DFT results

compound & space group & case & functional & result & experiment \\
\hline
Mo$_{4}$Se$_{7}$S & R3m, no. 160 & - & PBE+D3(BJ) & ρ 6.910 g/cm3; avg. NN distance r$_{NN}$ 2.483 Å; cell length a 6.532 Å; unit cell dimension c 18.90 Å; average distance from S to its 3 nearest neighbors 2.403 Å; average distance from Se to its 3 nearest neighbors 2.528 Å & - \\
chalcopyrite ZnSnP$_{2}$ & - & - & DFT-r2SCAN & ρ 4.52 g/cm3; energy relative to competing phases -26 meV/atom; cohesive energy (E$_{coh}$) 3.15 eV per atom & density 4.53 g/cm³ (chalcopyrite, from lattice constants) \\
LiMgN & I$\bar{4}$, no. 82 & - & DFT-r2SCAN & ρ 2.43 g/cm3; energy relative to competing phases 23 meV/atom; cohesive energy (E$_{coh}$) 3.45 eV per atom & LiMgN (antifluorite type): density 2.41 g/cm³ \\
Bi$_{3}$TeSe$_{2}$F$_{3}$ & Cm, no. 8 & - & r²SCAN+rVV10 & ρ 7.25 g/cm3; energy relative to competing phases 102 meV/atom; cohesive energy (E$_{coh}$) 3.32 eV per atom & - \\
Rb$_{2}$MgTe$_{4}$ & I$\bar{4}$2d, no. 122 & - & r²SCAN+rVV10 & ρ 3.96 g/cm3; energy relative to competing phases 69 meV/atom; cohesive energy (E$_{coh}$) 2.79 eV per atom & - \\
ScPd$_{2}$Au$_{7}$ & Cmmm, no. 65 & - & DFT-r2SCAN & ρ 15.93 g/cm3; cohesive energy (E$_{coh}$) 3.98 eV per atom; total density of states (TDOS) at E$_{F}$ 0.31 per eV per atom & - \\
3R-Ta2CS2 & R-3m & - & r²SCAN+rVV10 & ρ 9.12 g/cm3; cohesive energy (E$_{coh}$) 7.19 eV per atom; total density of states (TDOS) at E$_{F}$ 0.27 per eV per atom & - \\
Ga$_{2}$Si$_{5}$N$_{8}$ & Pm, no. 6 & - & DFT-r2SCAN & ρ 4.16 g/cm3; cohesive energy (E$_{coh}$) 5.39 eV per atom & - \\
ZrPO$_{4}$ & I4$_{1}$/amd, no. 141 & - & DFT-r2SCAN & ρ 4.50 g/cm3; energy relative to competing phases 254 meV/atom; cohesive energy (E$_{coh}$) 6.20 eV per atom & - \\
KThSe$_{4}$ & Pmmm, no. 47 & - & r²SCAN+rVV10 & ρ 5.43 g/cm3; energy relative to competing phases 140 meV/atom; cohesive energy (E$_{coh}$) 4.34 eV per atom; total density of states (TDOS) at E$_{F}$ 0.11 per eV per atom & - \\
Ru3Rh3Ge8 & I-4 & - & DFT-r2SCAN & ρ 8.96 g/cm3; energy relative to competing phases 36 meV/atom; cohesive energy (E$_{coh}$) 5.11 eV per atom; total density of states (TDOS) at E$_{F}$ 0.45 per eV per atom & - \\
CsKTl$_{2}$F$_{6}$ & F$\bar{4}$3m, no. 216 & without spin polarization & DFT-r2SCAN & ρ 5.37 g/cm3; cohesive energy (E$_{coh}$) 3.48 eV per atom & - \\
Li$_{4}$Pd$_{2}$PbSi & P$\bar{4}$m2, no. 115 & - & DFT-r2SCAN & ρ 6.65 g/cm3; energy relative to competing phases 30 meV/atom; cohesive energy (E$_{coh}$) 3.25 eV per atom; total density of states (TDOS) at E$_{F}$ 0.33 per eV per atom & - \\
Rb$_{2}$TeS$_{2}$ & C2/c, no. 15 & - & DFT-r2SCAN & ρ 3.62 g/cm3; energy relative to competing phases 21 meV/atom; cohesive energy (E$_{coh}$) 2.89 eV per atom & - \\
MgSnP2 & P41212 & - & DFT-r2SCAN & ρ 3.25 g/cm3; energy relative to competing phases 64 meV/atom; cohesive energy (E$_{coh}$) 3.29 eV per atom & - \\
LaZnIn$_{2}$Al & I4mm, no. 107 & - & DFT-r2SCAN & ρ 6.58 g/cm3; energy relative to competing phases 27 meV/atom; total density of states (TDOS) at E$_{F}$ 0.23 per eV per atom & - \\
CuSO4·H2O & C2/c & - & r²SCAN+rVV10 & ρ 3.46 g/cm3; energy relative to competing phases 7 meV/atom; cohesive energy (E$_{coh}$) 4.12 eV per atom & - \\
perovskite PrMnO$_{3}$ & - & - & r²SCAN+U & ρ 6.69 g/cm3; energy relative to competing phases -60 meV/atom & - \\
YPt$_{2}$In & Fm$\bar{3}$m, no. 225 & - & DFT-PBEsol & ρ 13.07 g/cm3; total density of states (TDOS) at E$_{F}$ 0.44 per eV per atom & - \\
WMoS$_{4}$ & Cm, no. 8 & - & r²SCAN+rVV10 & ρ 6.21 g/cm3; energy relative to competing phases 175 meV/atom; cohesive energy (E$_{coh}$) 5.23 eV per atom; total density of states (TDOS) at E$_{F}$ 0.35 per eV per atom & - \\
Pr$_{4}$Be$_{3}$Si$_{3}$B$_{6}$ & Amm2, no. 38 & - & DFT-PBE & ρ 5.00 g/cm3; total density of states (TDOS) at E$_{F}$ 0.26 per eV per atom & - \\
MgZnPt$_{2}$O$_{6}$ & R3, no. 146 & - & DFT-r2SCAN & ρ 8.84 g/cm3; energy relative to competing phases 46 meV/atom; cohesive energy (E$_{coh}$) 4.45 eV per atom & - \\
InAsO$_{4}$ & Cmcm, no. 63 & - & DFT-PBE & ρ 5.10 g/cm3; energy relative to competing phases -69 meV/atom; cohesive energy (E$_{coh}$) 4.33 eV per atom & - \\
Cr$_{3}$VS$_{4}$ & P$\bar{1}$, no. 2 & - & DFT-r2SCAN & ρ 4.24 g/cm3; energy relative to competing phases 31 meV/atom; cohesive energy (E$_{coh}$) 4.34 eV per atom & - \\